DFT results

With LDA (VWN), we obtain for Mn2SeTe (P-6m2) a net moment of 0.00 μB/formula unit.